Calculated properties

the FeW–HfO2 interface was studied in r²SCAN with HSE06 band edges (remark: a learned potential made the glass; doubtful), where its p-type Schottky barrier height equals 3.96 eV.
Within r²SCAN+rVV10 and r²SCAN, MgGa2Te2Se2 in C2, No. 5 (remark: signs depend on the cell's orientation) is found to have a d14 coefficient of 0.8 pC/N, a d16 coefficient of -4.0 pC/N, a d21 coefficient of -3.4 pC/N, a d22 coefficient of 1.1 pC/N, a d23 coefficient of 2.2 pC/N and a d25 coefficient of -1.3 pC/N.
Ba2CeCdS5 in Cmc21, No. 36 was studied in r²SCAN+rVV10, where its mean Bader charge on barium atoms equals 1.49 e, its mean Bader charge on cerium atoms equals 1.95 e, its mean Bader charge on cadmium atoms equals 0.86 e and its mean Bader charge on sulfur atoms equals -1.16 e.
Pd3Si in Pm-3m, No. 221 (at the lattice parameters of Ni3Si) was studied in DFT-LDA, where its min. optical phonon freq. at Γ (imag. as negative) equals 243.2 cm⁻¹.
Within G0W0 from r²SCAN, (As2)(S6)2(As4O6)2 in R-3m, No. 166 is found to have a calculated Eg,dir − Eg (G0W0, no excitonic effects) of 0.00 eV.
BaSn3S4 in Pm, No. 6 was studied in strained cells' stresses (r²SCAN+rVV10), where its longitudinal (P-wave) modulus fed into AMSET equals 70 GPa.
Within r2SCAN meta-GGA, Ba2La2Ge4O13 in C2/c, No. 15 is found to have a Ba 5p PDOS per atom integrated over occupied states of 5.9, a barium 5p band centre (filled states only, valence band top at zero) of -10.01 eV, a La 5d PDOS per atom integrated over occupied states of 1.1, a lanthanum 5d band centre (filled states only, valence band top at zero) of -2.13 eV, a La 4f PDOS per atom integrated over occupied states of 0.2 and a lanthanum 4f band centre (filled states only, valence band top at zero) of -1.18 eV.
In2GaAl2Sb5 in Imm2 was studied in DFT (PBEsol), where its volume per atom equals 31 A^3/atom.